DFT results

Task: estimate the DFT-HSE06 result for the Sn–vacancy complex (Sn_Hf–v_O) in monoclinic HfO2 (P2_1/c).
Answer: total magnetic moment in charge state +2 0 μB, total magnetic moment in charge state 0 0 μB, total magnetic moment in charge state -1 1 μB and total magnetic moment in charge state -2 0 μB

Q: What does r2SCAN+rVV10 give for C10H10Cl6N2O2U (P-1)?
A: The electric field gradient (EFG) Vzz at oxygen nuclei is 0.38 ×10²¹ V/m², the asymmetry parameter of the electric field gradient at O is 0.15, the O NQCC (absolute value) is 0.235 MHz and the position of the highest-frequency peak in the oxygen NQR spectrum is 0.070 MHz.